{"formula": "AlY2InN4", "sg": "P-4m2", "xc": "MACE-MPA-0 (machine-learned potential)", "conventional cell volume (8 atoms) [Å³]": 120.2}
{"formula": "HfMg2CaLi2N4", "sg": "P-3m1", "xc": "r2SCAN+rVV10", "cell volume [Å³]": 113.3, "number of formula units Z": 1, "volume per atom [Å³]": 11.33}
{"formula": "AlSF", "sg": "P21/m", "xc": "HSE06+D3(BJ)", "unit cell volume (Z = 2) [Å³]": 110.7, "volume per atom [Å³]": 18.45}
{"formula": "BaSrB2O5", "sg": "P1", "xc": "DFT (r2SCAN)", "cell volume [Å³]": 132.3, "number of formula units Z": 1}
{"formula": "Al2Ga2AsP3", "sg": "P3m1", "xc": "optPBE-vdW", "volume of the unit cell (8 atoms) [Å³]": 173.7, "volume per atom [Å³]": 21.71}
{"formula": "Pd6Si", "sg": "P4/mmm", "xc": "DFT (r2SCAN)", "unit-cell volume (7 atoms) [Å³]": 105.5}
{"formula": "TiCdSeO6", "sg": "P312", "xc": "hybrid DFT (HSE06)", "conventional cell volume (9 atoms) [Å³]": 103.8}
{"formula": "ScAuO2", "sg": "R-3m", "xc": "SevenNet-l3i5+D3(BJ) (machine-learned potential)", "volume of the conventional unit cell (hexagonal axes) [Å³]": 166.7, "number of atoms in the cell": 12}
{"formula": "ZnNi14Ta", "sg": "P4/mmm", "xc": "DFT (r2SCAN)", "cell volume V (Z = 1) [Å³]": 176.6}
{"formula": "NaMoSO", "sg": "R3m", "xc": "DFT-PBEsol", "cell volume V (hexagonal axes) [Å³]": 160.5, "number of atoms in the cell": 12}
{"formula": "Ir2Ti3Hf3", "sg": "R32", "xc": "r2SCAN+rVV10", "unit cell volume (hexagonal axes, 24 atoms) [Å³]": 413.8}
{"formula": "PtPd3Ge2Si2", "sg": "Pm", "xc": "MACE-MPA-0 (machine-learned potential)", "cell volume V [Å³]": 125.3, "number of atoms in the cell": 8}
{"formula": "Ga3ScO6", "sg": "R3", "xc": "DFT-PBEsol", "cell volume V (hexagonal axes) [Å³]": 305.9, "number of formula units Z": 3}
{"formula": "InAg2AsS4", "sg": "Aem2", "xc": "DFT (r2SCAN)", "unit cell volume (32 atoms) [Å³]": 765.4, "volume per atom [Å³]": 23.92}
{"formula": "PO2", "sg": "Pmn21", "xc": "r2SCAN+rVV10", "unit cell volume [Å³]": 148.3, "number of formula units Z": 4}
{"formula": "L12 Pd3Fe", "sg": "Pm-3m", "xc": "r2SCAN+rVV10", "cell volume [Å³]": 56.79, "number of formula units Z": 1, "volume per atom [Å³]": 14.20}